Simulation summary

## Ge₃La₃Y₂ in P6₃/mcm
r2SCAN results
plasma frequency: 1.90 eV
rms Fermi velocity: 2.61 ×10⁵ m/s
resistivity times mean free path: 38.3 ×10⁻¹⁶ Ω m²
lowest plasma frequency: 1.77 eV
highest plasma frequency: 2.13 eV
resistivity times mean free path along best axis: 31.5 ×10⁻¹⁶ Ω m²

## RuY₈Zn₂ in C2/m
r2SCAN results
plasma frequency: 1.85 eV
rms Fermi velocity: 2.58 ×10⁵ m/s
resistivity times mean free path: 39.3 ×10⁻¹⁶ Ω m²
lowest plasma frequency: 1.74 eV
highest plasma frequency: 2.03 eV
resistivity times mean free path along best axis: 34.3 ×10⁻¹⁶ Ω m²

## Mg₃Pt₄Ta in P4/mmm
r2SCAN results
plasma frequency: 5.68 eV
rms Fermi velocity: 7.53 ×10⁵ m/s
resistivity times mean free path: 12.4 ×10⁻¹⁶ Ω m²
lowest plasma frequency: 5.22 eV
highest plasma frequency: 5.90 eV
resistivity times mean free path along best axis: 11.7 ×10⁻¹⁶ Ω m²

## Pt₄Sn in I4/m
r2SCAN results
plasma frequency: 5.04 eV
rms Fermi velocity: 5.04 ×10⁵ m/s
resistivity times mean free path: 10.6 ×10⁻¹⁶ Ω m²
lowest plasma frequency: 4.79 eV
highest plasma frequency: 5.16 eV
resistivity times mean free path along best axis: 10.4 ×10⁻¹⁶ Ω m²

## Al₈Cu₄Er in I4/mmm
r2SCAN results
plasma frequency: 4.50 eV
rms Fermi velocity: 6.82 ×10⁵ m/s
resistivity times mean free path: 17.4 ×10⁻¹⁶ Ω m²
lowest plasma frequency: 4.44 eV
highest plasma frequency: 4.61 eV
resistivity times mean free path along best axis: 16.3 ×10⁻¹⁶ Ω m²

## Au₃PtZn₈ in Fmmm
r2SCAN results
plasma frequency: 7.24 eV
rms Fermi velocity: 10.3 ×10⁵ m/s
resistivity times mean free path: 10.6 ×10⁻¹⁶ Ω m²
lowest plasma frequency: 6.26 eV
highest plasma frequency: 7.81 eV
resistivity times mean free path along best axis: 9.33 ×10⁻¹⁶ Ω m²

## PdY₃Zn in Fmmm
r2SCAN results
plasma frequency: 2.56 eV
rms Fermi velocity: 2.90 ×10⁵ m/s
resistivity times mean free path: 23.8 ×10⁻¹⁶ Ω m²
lowest plasma frequency: 1.69 eV
highest plasma frequency: 3.26 eV
resistivity times mean free path along best axis: 15.4 ×10⁻¹⁶ Ω m²

## Cu4Zn3Al in I4/mmm
r2SCAN results
plasma frequency: 8.51 eV
rms Fermi velocity: 12.9 ×10⁵ m/s
resistivity times mean free path: 9.08 ×10⁻¹⁶ Ω m²
lowest plasma frequency: 7.93 eV
highest plasma frequency: 8.78 eV
resistivity times mean free path along best axis: 8.43 ×10⁻¹⁶ Ω m²

## La5Co4 in C2/m
r2SCAN results
plasma frequency: 1.42 eV
rms Fermi velocity: 1.67 ×10⁵ m/s
resistivity times mean free path: 44.4 ×10⁻¹⁶ Ω m²
lowest plasma frequency: 1.27 eV
highest plasma frequency: 1.55 eV
resistivity times mean free path along best axis: 38.2 ×10⁻¹⁶ Ω m²

## Y2NiPtC in P4/mmm
r2SCAN results
plasma frequency: 4.17 eV
rms Fermi velocity: 5.04 ×10⁵ m/s
resistivity times mean free path: 15.2 ×10⁻¹⁶ Ω m²
lowest plasma frequency: 3.59 eV
highest plasma frequency: 5.13 eV
resistivity times mean free path along best axis: 9.54 ×10⁻¹⁶ Ω m²

## As₄NiPd₃Ti₂Zr in Pm
r2SCAN results
plasma frequency: 0.86 eV
rms Fermi velocity: 1.72 ×10⁵ m/s
resistivity times mean free path: 124 ×10⁻¹⁶ Ω m²
lowest plasma frequency: 0.67 eV
highest plasma frequency: 0.95 eV
resistivity times mean free path along best axis: 91.4 ×10⁻¹⁶ Ω m²

## MnMo₂Nb₃ in Cmmm
r2SCAN results
plasma frequency: 3.56 eV
rms Fermi velocity: 3.54 ×10⁵ m/s
resistivity times mean free path: 15.5 ×10⁻¹⁶ Ω m²
lowest plasma frequency: 2.82 eV
highest plasma frequency: 4.14 eV
resistivity times mean free path along best axis: 11.8 ×10⁻¹⁶ Ω m²

## BiLa₆Se₅ in C2/m
r2SCAN+rVV10 results
plasma frequency: 3.38 eV
rms Fermi velocity: 4.91 ×10⁵ m/s
resistivity times mean free path: 22.1 ×10⁻¹⁶ Ω m²
lowest plasma frequency: 3.12 eV
highest plasma frequency: 3.56 eV
resistivity times mean free path along best axis: 20.6 ×10⁻¹⁶ Ω m²

## LaNiZn in P6̄2m
r2SCAN results
plasma frequency: 3.52 eV
rms Fermi velocity: 3.57 ×10⁵ m/s
resistivity times mean free path: 15.4 ×10⁻¹⁶ Ω m²
lowest plasma frequency: 3.07 eV
highest plasma frequency: 4.29 eV
resistivity times mean free path along best axis: 10.3 ×10⁻¹⁶ Ω m²

## Al₂CaGe₂Li₂ in R3̄m
r2SCAN results
plasma frequency: 2.21 eV
rms Fermi velocity: 5.25 ×10⁵ m/s
resistivity times mean free path: 56.8 ×10⁻¹⁶ Ω m²
lowest plasma frequency: 1.86 eV
highest plasma frequency: 2.37 eV
resistivity times mean free path along best axis: 47.0 ×10⁻¹⁶ Ω m²

## Al₁₂FeMn in Amm2
r2SCAN results
plasma frequency: 2.70 eV
rms Fermi velocity: 4.06 ×10⁵ m/s
resistivity times mean free path: 30.4 ×10⁻¹⁶ Ω m²
lowest plasma frequency: 1.83 eV
highest plasma frequency: 3.44 eV
resistivity times mean free path along best axis: 19.9 ×10⁻¹⁶ Ω m²